First-principles data

When tetragonal GdFe$_{2}$Si$_{2}$ in #139 is calculated with WC, the total magnetic moment per formula unit is 7.03 μ_B.
We ran r2SCAN on rhombohedral Na$_{3}$Mg$_{3}$Hf$_{7}$TaN$_{14}$ in #146 and found that its total spin moment is 0.00 μB per formula unit.
We ran PBE on cubic Ag$_{2}$CoSn in #225 (remark: another spin order may be lower) and found that its net moment is 1.66 μB/formula unit.
When rhombohedral SrNi$_{3}$VO$_{8}$ in #166 is calculated with r2SCAN (remark: another spin order may be lower), the total spin moment is 3.00 μB per formula unit.
When 2H-tungsten disulphide is calculated with r²SCAN+rVV10, the net magnetic moment is 0.00 μB per formula unit.
We ran r2SCAN on Sc2Ni9Sn in P4/mmm and found that its net magnetic moment is 1.37 μB per formula unit.
We ran r²SCAN+rVV10 on orthorhombic mercury(II) iodide in #33 and found that its net magnetic moment is 0.00 μB/formula unit.
When triclinic Na$_{26}$YNb$_{7}$O$_{32}$ in #1 is calculated with r2SCAN, the total spin moment is 0.00 μB/formula unit.
When orthorhombic BiCuS in #62 is calculated with r²SCAN+rVV10, the magnetic moment per formula unit is 0.00 μB.
When Nb6GaC4 in Cmcm is calculated with r2SCAN, the net moment per formula unit is 0.00 μB.
When double perovskite Sr$_{2}$CrSbO$_{6}$ in #87 is calculated with r²SCAN+U, the total spin moment per formula unit is 0.00 μB.
We ran HSE06 on triclinic Hf$_{3}$ZrO$_{8}$ in #1 and found that its total spin moment per formula unit is 0.00 μB.
When hexagonal Lu$_{2}$Co$_{2}$I in #187 is calculated with r2SCAN (remark: the magnetic order is undecided), the total spin moment is 2.9 μB/formula unit.
We ran HSE06 on orthorhombic SrMn$_{3}$O$_{4}$ in #65 (remark: another spin order may be lower) and found that its magnetic moment per formula unit is 11.00 μB.
When CdZn2Se3 in Cc is calculated with r2SCAN, the total magnetic moment is 0.00 μB/formula unit.
We ran PBEsol+SOC on FeMnO3 in P21/m (remark: another spin order may be lower) and found that its total magnetic moment is 7.00 μB per formula unit.